Computed values

cubic RuCu$_2$ in #225
functional: WC
volume of the conventional unit cell: 180.6 Å³
number of atoms in the cell: 12